Formula, System, Method, Surface electron affinity [eV]
olivine MnPO4 (110), "terminated by O over O and P, from the bulk band edges", r²SCAN+U, 7.45